formula	symmetry	theory	remark	total spin moment [μB/formula unit]
NaLiNb2O4	P-3m1, trigonal	DFT-r2SCAN	-	0.00
ZrV2Pd4As4	Pm, monoclinic	DFT-r2SCAN	-	0.00
Na3Ga2(PO4)2F3	Cmcm	DFT-r2SCAN	-	0.00
SrMn2O6	P-31m, trigonal	r²SCAN+U	-	4.00
Rb3VOF5	I4mm, tetragonal	r²SCAN+U	-	1.0
EuTcO3	I4/mcm	DFT-r2SCAN	the magnetic order is undecided	0.00
RbAgHfSe3	P21/m, monoclinic	r²SCAN+rVV10	-	0.00
MnSb	P63/mmc, hexagonal	DFT-PBE	-	2.89
Cs3Re2OF10	I4/mmm, tetragonal	DFT-r2SCAN	-	0.00
Y5N4	P-1, triclinic	DFT-r2SCAN	-	0.00
Mn2NiIn3	P4/mmm, tetragonal	PBEsol+SOC	another spin order may be lower	6.52
SbOCl5	P-1, triclinic	r²SCAN+D4	-	0.00